Na1 O12 Sb3 Sr4 (space group P21/c, monoclinic), 300 K / r2SCAN / median free path (heat carriers) 25 nm / median speed (heat carriers) 2.9 km/s / median lifetime (heat carriers) 6.7 ps